Compound, Space group, Case, Functional, Remark, Result
CrVO4-type AlPO4, -, -, r²SCAN + SOC, -, hole-band spin splitting 0.00 meV; valence-band spin-splitting coefficient α 0.00 eV Å; conduction-band spin splitting 0.00 meV; conduction-band spin-splitting coefficient α 0.00 eV Å
Cu4ZrSe4, I-42m, -, DFT (r2SCAN), -, "a-axis lattice thermal conductivity at room temperature (r2SCAN, phonon BTE) 2.11 W m-1 K-1; b-axis κl at room temperature obtained by solving the BTE with the r²SCAN functional 2.11 W m-1 K-1; lattice thermal conductivity κL in the c direction at room temperature from the phonon BTE with the r2SCAN functional 1.60 W m-1 K-1; phonon MFP at 50% of cumulative κL at room temperature from the Boltzmann transport equation with r2SCAN 60.5 nm; isotopically pure average lattice thermal conductivity at room temperature (r2SCAN, BTE) 1.95 W m-1 K-1; fractional four-phonon contribution to the inverse lifetime of heat-carrying phonons at room temperature from Boltzmann transport theory at the r2SCAN level 9.9 %"
W2Ru3Ir3, "Pm, no. 6", "neutral tungsten vacancy (V_{W}) (site 1 of 2), 32-atom cell, chemical potentials of the pure elements", DFT (PBEsol), -, E_f 4.66 eV
Ba2MoO4, "Immm, no. 71", -, r²SCAN+U, -, density of states at the Fermi level 0.11 per eV per atom
InGa3Te2Se2, "R3m, no. 160", (0001) in-plane biaxial strain of -0.5%, r²SCAN+D3(BJ), without LO-TO splitting, highest phonon wavenumber at q = 0 (without LO–TO splitting) 292 cm^-1
SrVSi2O6, "C2/c, no. 15", -, r²SCAN+U, -, energy separation to the next valence band of the same spin 0.00 eV
alpha-Al2O3, -, nitrogen-hydrogen pair (N_{O}–H_{i}), hybrid DFT (HSE06), N_O–H_i(+4) may not be converged; the host may rearrange around N_O–H_i(+4), binding energy (positive = bound) for N_{O}^{•••} + H_{i}^{•} -> (N_{O}-H_{i})^{••••} -0.89 eV
Au8ZnGa2, "P-1, no. 2", -, DFT (r2SCAN), -, ΔEf -0.13 eV per atom
Pd6SbTe2, "I4mm, no. 107", -, DFT (r2SCAN), -, mean atomic volume 19.2 Å³/atom
CaMg2F6, "C2/m, no. 12", -, DFT (r2SCAN), -, electron effective mass 0.60 m0
4H-SiC, "P63mc, no. 186", sulfur-sulfur pair (S_{C}–S_{C}), hybrid DFT (HSE06), -, binding energy (positive = bound) for S_{C}^{•} + S_{C}^{••} -> (S_{C}-S_{C})^{•••} -0.89 eV; binding energy (positive = bound) for S_{C}^{•} + S_{C}^{•} -> (S_{C}-S_{C})^{••} -0.20 eV; binding energy (positive = bound) for S_{C}^{×} + S_{C}^{•} -> (S_{C}-S_{C})^{•} 0.05 eV; binding energy (positive = bound) for S_{C}^{×} + S_{C}^{×} -> (S_{C}-S_{C})^{×} 0.09 eV
LaMg2Si2, I4/mmm, -, DFT (r2SCAN), -, average interband dielectric loss factor ε″ over the 800–2500 nm band 18